With vdW-DF-cx, we obtain for Pt2CuAl in P4/mmm a volume of the conventional unit cell of 55.41 Å³ and a number of formula units Z of 1.
Calculations on tetragonal CsAgCl2 with DFT (PBEsol) yield a volume of the conventional unit cell of 240.3 Å³ and a number of atoms in the cell of 8.